Calculated properties

1. tetragonal Ti2TaNbMo12 (I4/mmm): PET-MAD-S 1.6 (machine-learned potential) cell volume V 509.9 Å³, number of formula units Z 2
2. orthorhombic Hg2SiO4 (Pnma): DFT-HSE06 cell volume V 457.5 Å³, number of formula units Z 4
3. orthorhombic Li7AuN2 (Cmmm): r2SCAN+rVV10 cell volume V (Z = 2) 252.4 Å³
4. monoclinic silicon dioxide (P2/m): DFT-r2SCAN cell volume V (Z = 4) 100.3 Å³
5. Cu2CoGeSe4 (I-42m): r2SCAN+rVV10 cell volume V (16 atoms) 336.0 Å³
6. tetragonal PbSi2N4 (I-42d): SevenNet-0 (machine-learned potential) cell volume V (Z = 4) 341.8 Å³
7. monoclinic PdPtB (Cm): DFT-PBEsol cell volume V (Z = 8) 303.9 Å³, volume per atom 12.66 Å³
8. monoclinic Sn2Ge3SSe4 (Cm): DFT-r2SCAN cell volume V 499.1 Å³, number of formula units Z 2
9. TiV4W (F-43m): DFT-r2SCAN cell volume V 344.0 Å³, number of formula units Z 4
10. orthorhombic LiMgF3 (Pna2_1): DFT-r2SCAN cell volume V 194.8 Å³, number of atoms in the cell 20, volume per atom 9.740 Å³
11. tetragonal BaAg2GaS4 (I-42m): MACE-MPA-0 (machine-learned potential) cell volume V (16 atoms) 377.4 Å³
12. cubic CoCuAl2 (Fm-3m): DFT-PBEsol cell volume V 192.8 Å³, number of atoms in the cell 16
13. BaNd2BeO5 (I4/mcm): DFT-r2SCAN cell volume V (36 atoms) 483.8 Å³
14. CaMnSn (P4/nmm): DFT-r2SCAN cell volume V (6 atoms) 150.8 Å³
15. orthorhombic Zn4SSe3 (Pmm2): rev-vdW-DF2 cell volume V 165.7 Å³, number of formula units Z 1, volume per atom 20.71 Å³
16. beta-brass (CuZn) (Pm-3m): DFT-r2SCAN cell volume V (2 atoms) 25.00 Å³, volume per atom 12.50 Å³
17. tetragonal MgAs2O6 (P4_2/mnm): DFT-PBEsol cell volume V 171.9 Å³, number of atoms in the cell 18
18. rhombohedral Pb2Si3C3Sn2 (R3m): DFT-PBE cell volume V (hexagonal axes, 30 atoms) 601.9 Å³
19. rhombohedral CdZn3S3Se (R3m): DFT-r2SCAN cell volume V (hexagonal axes) 520.9 Å³, number of formula units Z 3
20. tetragonal Co3NiCu2 (P4mm): EAM (force field) cell volume V 68.07 Å³, number of formula units Z 1
21. tetragonal NaAg2BiO4 (P4/nmm): DFT-r2SCAN cell volume V 246.1 Å³, number of formula units Z 2, volume per atom 15.38 Å³
22. tetragonal LiZn2AlSe4 (I-4): PET-MAD-S 1.6 (machine-learned potential) cell volume V 363.9 Å³, number of formula units Z 2, volume per atom 22.75 Å³
23. MoSi63 (P-43m): DFT-r2SCAN cell volume V (Z = 1) 1297 Å³
24. monoclinic InGaAlP3 (Cm): MACE-MPA-0 (machine-learned potential) cell volume V 272.0 Å³, number of atoms in the cell 12
25. HfSnS3 (R-3): r2SCAN+rVV10 cell volume V (hexagonal axes) 725.4 Å³, number of formula units Z 6, volume per atom 24.18 Å³
26. monoclinic W3Ge2Si4 (C2/m): DFT-PBE cell volume V (Z = 2) 256.9 Å³
27. YZrBi (P4/nmm): DFT-PBEsol cell volume V (6 atoms) 154.4 Å³, volume per atom 25.73 Å³
28. triclinic Ba4Sr2Sn3Tc3O18 (P-1): DFT-HSE06 cell volume V (Z = 1) 414.6 Å³
29. Mg3ZnS4 (I-42m): DFT-PBEsol cell volume V (16 atoms) 347.2 Å³
30. monoclinic sodium nickelate: r2SCANh cell volume V (Z = 2) 77.44 Å³, volume per atom 9.680 Å³
31. monoclinic Mn3Ga (Pm): DFT-PBEsol cell volume V 93.68 Å³, number of formula units Z 2
32. ZrTa2W2C5 (Imm2): PET-OMat-S (machine-learned potential) cell volume V (Z = 2) 224.3 Å³